Compound  Symmetry  Case  Theory  Remark  Result
niobium dioxide  Fm3̄m  -  PBEsol+DMFT  -  highest long-lived on-site d-electron moment in the paramagnetic (PM) phase 0.897 μ_B; maximum instantaneous local moment of a d shell 1.481 μ_B
AlGaMn₂Rh₂Ti₂  P4̄m2  neutral Ga vacancy (V_Ga), simulation box of 32 atoms  PBEsol+DMFT  -  highest long-lived on-site d-electron moment in the paramagnetic (PM) phase 2.838 μ_B; maximum instantaneous local moment of a d shell 3.152 μ_B
AlCu₂Ti  P6₃/mmc  neutral Cu vacancy (V_Cu), simulation box of 32 atoms  PBEsol+DMFT  -  highest long-lived on-site d-electron moment in the paramagnetic (PM) phase 0.190 μ_B; maximum instantaneous local moment of a d shell 1.677 μ_B
MnRu₃Sc₂Si₄  C222  -  PBEsol+DMFT  -  highest long-lived on-site d-electron moment in the paramagnetic (PM) phase 2.543 μ_B; maximum instantaneous local moment of a d shell 2.945 μ_B
BaInNi  P6̄m2  -  PBEsol+DMFT  -  highest long-lived on-site d-electron moment in the paramagnetic (PM) phase 0.091 μ_B; maximum instantaneous local moment of a d shell 0.951 μ_B; effective mass enhancement 1.215
La₄MnOS₆  P6₃mc  N substituting for O (N_O), substitution level 1/4  PBEsol+DMFT  not the ground state  highest long-lived on-site d-electron moment in the paramagnetic (PM) phase 4.683 μ_B; maximum instantaneous local moment of a d shell 4.720 μ_B
NbRu₂Zr  Fm3̄m  (110) surface plane, 4.5 Å slab  PBEsol+DMFT  -  highest long-lived on-site d-electron moment in the paramagnetic (PM) phase 0.115 μ_B; maximum instantaneous local moment of a d shell 1.718 μ_B; effective mass enhancement 1.105
OTiY  P4/nmm  -  PBEsol+DMFT  -  highest long-lived on-site d-electron moment in the paramagnetic (PM) phase 0.374 μ_B; maximum instantaneous local moment of a d shell 1.653 μ_B; effective mass enhancement 1.372
MnO₃Sc  P2₁/c  -  PBEsol+DMFT  not the ground state  highest long-lived on-site d-electron moment in the paramagnetic (PM) phase 3.887 μ_B; maximum instantaneous local moment of a d shell 3.972 μ_B
Co₂GaSr  Pmmn  -  PBEsol+DMFT  -  highest long-lived on-site d-electron moment in the paramagnetic (PM) phase 0.757 μ_B; maximum instantaneous local moment of a d shell 1.526 μ_B; effective mass enhancement 2.410
AlFe₆NSc  P4/mmm  m/n superlattice, m = 2, n = 2  PBEsol+DMFT  -  highest long-lived on-site d-electron moment in the paramagnetic (PM) phase 1.859 μ_B; maximum instantaneous local moment of a d shell 2.355 μ_B; effective mass enhancement 3.248
ZrCrSi4C6  Pmm2  -3% uniaxial strain along [001], other dimensions held  PBEsol+DMFT  -  highest long-lived on-site d-electron moment in the paramagnetic (PM) phase 0.735 μ_B; maximum instantaneous local moment of a d shell 2.012 μ_B; effective mass enhancement 1.664
MoCo5PtAl  Amm2  neutral Co-on-Mo antisite, 32-atom cell  PBEsol+DMFT  -  highest long-lived on-site d-electron moment in the paramagnetic (PM) phase 0.836 μ_B; maximum instantaneous local moment of a d shell 1.781 μ_B
pyrochlore Lu₂O₇V₂  -  external pressure of 6 GPa  PBEsol+DMFT  -  highest long-lived on-site d-electron moment in the paramagnetic (PM) phase 0.982 μ_B; maximum instantaneous local moment of a d shell 1.523 μ_B
S₁₀V₄Zr  P3̄m1  -  PBEsol+DMFT  -  highest long-lived on-site d-electron moment in the paramagnetic (PM) phase 0.634 μ_B; maximum instantaneous local moment of a d shell 1.868 μ_B; effective mass enhancement 1.569
BaF₆Mn₂  P3̄1m  using the PbMn₂F₆ cell parameters  PBEsol+DMFT  -  highest long-lived on-site d-electron moment in the paramagnetic (PM) phase 4.918 μ_B; maximum instantaneous local moment of a d shell 4.926 μ_B
FeMnTi₂  Fm3̄m  -  PBEsol+DMFT  -  highest long-lived on-site d-electron moment in the paramagnetic (PM) phase 0.341 μ_B; maximum instantaneous local moment of a d shell 1.876 μ_B; effective mass enhancement 1.361
BaP₂Ti  R3̄m  -  PBEsol+DMFT  -  highest long-lived on-site d-electron moment in the paramagnetic (PM) phase 0.031 μ_B; maximum instantaneous local moment of a d shell 1.474 μ_B; effective mass enhancement 1.056
NiPd₂  C2/m  (100) surface plane, 9.8 Å slab  PBEsol+DMFT  -  highest long-lived on-site d-electron moment in the paramagnetic (PM) phase 0.864 μ_B; maximum instantaneous local moment of a d shell 1.063 μ_B
FePd₅V₂  I4/mmm  using the Co₂FePd₅ cell parameters  PBEsol+DMFT  -  highest long-lived on-site d-electron moment in the paramagnetic (PM) phase 2.749 μ_B; maximum instantaneous local moment of a d shell 2.876 μ_B
CrCu₂Se₄Si  Pmn2₁  (100) biaxial strain, ε = +2.4%  PBEsol+DMFT  -  highest long-lived on-site d-electron moment in the paramagnetic (PM) phase 4.492 μ_B; maximum instantaneous local moment of a d shell 4.554 μ_B
molybdenum monocarbide  P2₁/m  -  PBEsol+DMFT  -  highest long-lived on-site d-electron moment in the paramagnetic (PM) phase 0.037 μ_B; maximum instantaneous local moment of a d shell 1.719 μ_B; effective mass enhancement 1.075
Ba₃O₆Ti₂  I4/mmm  -  PBEsol+DMFT  -  highest long-lived on-site d-electron moment in the paramagnetic (PM) phase 0.257 μ_B; maximum instantaneous local moment of a d shell 1.305 μ_B; effective mass enhancement 1.390
CrPd₉Ta₂  P4/mmm  -  PBEsol+DMFT  -  highest long-lived on-site d-electron moment in the paramagnetic (PM) phase 4.487 μ_B; maximum instantaneous local moment of a d shell 4.549 μ_B
PdAu2  C2/m  -  PBEsol+DMFT  -  highest long-lived on-site d-electron moment in the paramagnetic (PM) phase 0.016 μ_B; maximum instantaneous local moment of a d shell 0.619 μ_B; effective mass enhancement 1.021
Ag₂InTi  F4̄3m  using the ZrAg₂In cell parameters  PBEsol+DMFT  -  highest long-lived on-site d-electron moment in the paramagnetic (PM) phase 0.576 μ_B; maximum instantaneous local moment of a d shell 1.818 μ_B; effective mass enhancement 1.456
C₆CrSi₄W  P3m1  -  PBEsol+DMFT  -  highest long-lived on-site d-electron moment in the paramagnetic (PM) phase 1.576 μ_B; maximum instantaneous local moment of a d shell 2.322 μ_B
Co₂P₂Rb  I4/mmm  using the CsCo₂P₂ cell parameters  PBEsol+DMFT  -  highest long-lived on-site d-electron moment in the paramagnetic (PM) phase 0.108 μ_B; maximum instantaneous local moment of a d shell 1.397 μ_B; effective mass enhancement 1.215
VPd5Si  P4/mmm  on the lattice of TiPd5Si  PBEsol+DMFT  -  highest long-lived on-site d-electron moment in the paramagnetic (PM) phase 2.089 μ_B; maximum instantaneous local moment of a d shell 2.608 μ_B
CoFeMnPt  I4̄m2  using the MnFeCoNi cell parameters  PBEsol+DMFT  -  highest long-lived on-site d-electron moment in the paramagnetic (PM) phase 1.264 μ_B; maximum instantaneous local moment of a d shell 2.356 μ_B; effective mass enhancement 2.202
β-zinc molybdate  -  Si substituting for Zn (Si_Zn), substitution level 1/4  PBEsol+DMFT  -  highest long-lived on-site d-electron moment in the paramagnetic (PM) phase 0.908 μ_B; maximum instantaneous local moment of a d shell 1.657 μ_B
divanadium hydride  I4₁/amd  -  PBEsol+DMFT  -  highest long-lived on-site d-electron moment in the paramagnetic (PM) phase 0.185 μ_B; maximum instantaneous local moment of a d shell 1.852 μ_B; effective mass enhancement 1.280